First-principles data

## BaF11Y3 [P-1, #2]
r2SCAN results
nearest neighbours (Y–F): 2.22 Å
nearest neighbours (Ba–F): 2.59 Å

## CrNbF6 [P-1]
r2SCAN+U results
nearest neighbours (Nb–F): 1.91 Å
nearest neighbours (Cr–F): 1.99 Å

## Ce5N8Y3 [R-3m, #166]
r2SCAN results
nearest neighbours (Y–N): 2.48 Å
nearest neighbours (Ce–N): 2.50 Å

## HfPtAu [I4mm]
r2SCAN results
nearest neighbours (Hf–Pt): 2.80 Å
nearest neighbours (Pt–Au): 2.82 Å

## SrAcCu2F8 [I-4]
r2SCAN results
nearest neighbours (Cu–F): 1.98 Å
nearest neighbours (Sr–F): 2.47 Å
nearest neighbours (Ac–F): 2.48 Å

## Sr2YPdO6 [P21/c]
r2SCAN results
nearest neighbours (Pd–O): 1.97 Å
nearest neighbours (Y–O): 2.20 Å
nearest neighbours (Sr–O): 2.55 Å

## C4H9NO [P2_1/c, #14]
r2SCAN+rVV10 results
nearest neighbours (H–N): 1.02 Å
nearest neighbours (C–H): 1.09 Å
nearest neighbours (C–O): 1.25 Å

## Ag2BaSSe3Ti [P1, #1]
r2SCAN+rVV10 results
nearest neighbours (Ti–S): 2.25 Å
nearest neighbours (Ti–Se): 2.40 Å
nearest neighbours (Ag–S): 2.47 Å
nearest neighbours (Ag–Se): 2.58 Å
nearest neighbours (Ba–S): 3.33 Å

## Li6MnSe4 [P6_3mc, #186]
r2SCAN results
nearest neighbours (Mn–Se): 2.48 Å
nearest neighbours (Li–Se): 2.54 Å

## Ir2Ni2Rh [P-3m1, #164]
r2SCAN results
nearest neighbours (Ni–Ni): 2.48 Å
nearest neighbours (Ni–Ir): 2.56 Å
nearest neighbours (Rh–Rh): 2.67 Å

## AgBiCsRb [Ama2, #40]
r2SCAN+rVV10 results
nearest neighbours (Ag–Bi): 2.77 Å
nearest neighbours (Rb–Ag): 3.82 Å
nearest neighbours (Cs–Rb): 3.84 Å

## Ag2Pd7Sr3 [R-3m, #166]
r2SCAN results
nearest neighbours (Pd–Pd): 2.75 Å
nearest neighbours (Pd–Ag): 2.76 Å
nearest neighbours (Sr–Pd): 3.15 Å
nearest neighbours (Sr–Ag): 3.20 Å